Simulation summary

We ran r²SCAN on tetragonal Cu1 Ti2 (I4/mmm, no. 139) and found that its volume of the unit cell is 91.48 Å³ and its number of atoms in the cell is 6.
When trigonal Cd2 Mg1 Se3 (P3m1, no. 156) is calculated with PBEsol+D3, the cell volume is 162.1 Å³ and the number of atoms in the cell is 6.
We ran GGA-PBEsol on rhombohedral I1 P1 Sr2 (R-3m, no. 166) and found that its unit-cell volume (hexagonal axes) is 399.9 Å³ and its number of formula units Z is 3.
When tetragonal As32 Ge8 Ru1 Si7 Zn16 (P-4, no. 81) is calculated with r2SCANh, the volume of the conventional unit cell (Z = 1) is 1402 Å³ and the volume per atom is 21.90 Å³.